HSE run on MgB4O5(OH)4·7H2O (P-1) finished: calculated minimum direct band gap = 7.15 eV, calculated Eg (with SOC) = 7.15 eV
GGA-PBEsol run on ordered Cd0.25Hg0.75Te (R3m), (11-20)-oriented surface, film thickness 11.5 Å finished: surface electron affinity = 4.4 eV
r2SCAN+rVV10 shifted to the HSE06 gap run on C13H18N4S (P-1) finished: long-wavelength limit of the optical refractive index n∞ = 1.74, high-frequency dielectric constant = 3.02, refractive index at a wavelength of 589 nm = 1.77, optical birefringence (λ → ∞) = 0.184, birefringence at a wavelength of 589 nm = 0.206, Abbe number = 28
N12 run on BeZnSi2Bi4 (I-4) finished: ΔEf = 0.4 eV per atom
r2SCAN+rVV10 run on ZrSi2 (010)/hexagonal GaN (10-10) interface (remark: this method failed a lab check: work of separation) finished: W_sep = 2.64 J m-2
r2SCAN+U run on AlMn2Na5F12 (P-1), (1 1 0)-oriented surface finished: γ_surf = 0.5 J m-2
HSE12s run on Zr4Sn4CN (C2/m) finished: calculated band gap = 0.0 eV
r²SCAN run on Sn2Ni4Sr (I4/mcm) finished: plasma energy ħω_p = 3.36 eV, square root of the mean-square Fermi velocity = 3.32 ×10⁵ m/s, ρλ = 15.4 ×10⁻¹⁶ Ω m², smallest intraband plasma frequency = 3.12 eV, maximum Drude plasma frequency = 3.79 eV, resistivity–mean free path product along the best axis = 11.0 ×10⁻¹⁶ Ω m²
Boltzmann equation in r2SCAN run on In2MgCu2S5 (Cm) finished: wave-like tunneling fraction of the lattice thermal conductivity at room temperature from the Boltzmann transport equation with r2SCAN = 2.57 %, ratio of κL in the most conductive direction to that in the least conductive at room temperature (Boltzmann transport, r²SCAN) = 1.23, lattice thermal conductivity along the least conductive direction at room temperature (BTE, r2SCAN) = 5.17 W m-1 K-1, mean relative phonon linewidth at room temperature (BTE, r2SCAN) = 2.93 %, orientationally averaged κ_lat at room temperature from r2SCAN = 5.6 W m-1 K-1
r2SCAN+rVV10 with HSE06 band edges run on Au (111) contact to AgCuS (001) (remark: this method failed a lab check: a barrier's change between two metals on one substrate) finished: φBn = 0.783 eV, φBp = 0.346 eV
r²SCAN run on InZnHfMg (Pmmm) (remark: metallic, and in good metals electrons carry most of the heat) finished: ratio of bulk modulus to shear modulus = 1.50, longitudinal speed of sound = 4.46 km/s, transverse speed of sound = 2.65 km/s, mean sound speed = 2.93 km/s, characteristic Debye temperature Θ = 326 K, κph,min = 0.76 W m-1 K-1
r²SCAN run on In8CuCa2 (P4/mmm) finished: Bader partial charge averaged over Ca sites = 1.29 e, Bader partial charge averaged over Cu sites = -0.38 e, Bader partial charge averaged over In sites = -0.27 e
r2SCAN+U shifted to the HSE06 gap run on CrLiPO4 (P2_1/m) finished: refractive index (589 nm, nearly ⊥ bc plane) = 1.71, refractive index n along [010] at λ = 589 nm = 1.74, n(589 nm) at 6° from c = 1.74
r2SCAN+rVV10 run on CsCmPo2 (R-3m) finished: conduction-band effective mass parallel to the ab plane = 0.47 m0, c-axis electron effective mass = 0.90 m0
TM run on Sn3Pb3Se2Te4 (C2/m) (remark: doubtful: it includes the strain energy of another functional's geometry) finished: ΔEf = -0.4 eV per atom
HISS+SOC run on ordered In0.5Ga0.25Al0.25Sb0.5P0.5 (P1) (remark: doubtful: it includes the strain energy of another functional's geometry) finished: alloy formation enthalpy from the I-4 parent compounds In2GaAlP4 and In2GaAlSb4 = 34.38 meV atom⁻¹
r2SCAN+rVV10 run on USr2K3Se6 (C2/m) finished: energy above hull (E_hull) = 0.0 meV atom⁻¹, cohesive energy of the solid = 4.23 eV per atom, crystal density = 4.49 g cm⁻³, heat of formation with spin-orbit effects included = -1.832 eV per atom
HISS+SOC run on AgF2 (Pbcn), (010) surface, 5.3 Å film (remark: doubtful: it includes the strain energy of another functional's geometry) finished: γ_surf = 0.7 J m-2
r²SCAN run on Ruddlesden–Popper V2Sr3O7, Br_O defect (site 2 of 3), 1 out of 28 (remark: doubtful: two programs disagree under PBEsol) finished: maximum spin magnetic moment on a single atom = 1.087 Bohr magnetons
r2SCAN+rVV10 run on Fm-3m TiN(100) on I41/amd HfSiO4(110) finished: shortest interatomic distance across the interface = 2.15 Å, interface dipole potential = -1.07 eV
r2SCAN+rVV10 run on AlMg2AgSe4 (I-42m) finished: modulus of rigidity = 17.2 GPa, elastic modulus = 46.7 GPa, Poisson ratio (ν) = 0.36, crystal density = 4.12 g cm⁻³, inverse volume compressibility = 55.4 GPa, universal anisotropy index A^U = 1.1
r2SCAN + spin-orbit coupling run on SnHgCu2Se4 (Pmn2_1), conduction-band electrons (remark: The undoped crystal's own electrons and holes change the coefficient by 10 μV/K or more up to 10¹⁸ per cm³ at 300 K, up to 10¹⁹ at 600 K and up to 10¹⁹ at 900 K, and the second set's often at heavier doping and lower temperature too. Those values hang on the gap, and on giving electrons and holes the same relaxation time. r2SCAN can close a real gap) finished: maximum S²σ/τ at room temperature = 1.7 ×10¹⁰ W/(m K² s), maximum S²σ/τ at 600 K = 7.2 ×10¹⁰ W/(m K² s), maximum S²σ/τ at 900 K = 15 ×10¹⁰ W/(m K² s)
GGA-PBEsol run on Rh6WV (P4/mmm) finished: lowest Γ-point phonon frequency excluding acoustic modes (imaginary reported as negative) = 107.6 cm^-1, phonon resistivity ρph perpendicular to c at room temperature = 10.83 μΩ·cm, phonon-limited electrical resistivity ρc at room temperature = 10.85 μΩ·cm, electron-phonon coupling strength λ = 0.292, electronic mean free path at room temperature = 9.628 nm
PET-OMat-S (machine-learned potential) run on Pd4RuCo3Si4 (I-42m) finished: Hill-averaged shear modulus GH = 49.63 GPa, isotropic Young's modulus in the Voigt–Reuss–Hill (VRH) scheme = 136.1 GPa, ω_max(Γ) of the simulation cell = 416.5 cm^-1, polycrystalline Poisson's ratio ν (Hill average) = 0.371, aggregate compressional wave velocity VP = 5.361 km/s, shear sound speed (polycrystalline) = 2.424 km/s